Compound & Symmetry & Functional & Unit cell volume [Å³] & Number of atoms in the cell \\
\hline
Al1 Fe4 Ge1 & C2/m & r2SCAN+rVV10 & 147.5 & 12 \\